| Compound | Space group | Functional | Result |
|---|---|---|---|
| triclinic ordered CuIn0.5Al0.5SSe | No. 1 | optB88-vdW | harmonic mean of the directional hole effective masses 0.405 m₀ |
| hexagonal IrMg3Y3Zn2 | No. 189 | r²SCAN | ΔEf -0.4 eV per atom |
| monoclinic Ba3MgMo2O9 | No. 5 | r2SCAN+U | ΔEf -2.8 eV per atom |
| hexagonal ordered ScSe0.25S0.75 | No. 194 | r²SCAN | optical absorption per unit volume of a small spherical particle in water between 400 and 700 nm 47 μm²/μm³; optical absorption per unit volume of a small spherical particle in water between 700 and 1350 nm 4.8 μm²/μm³ |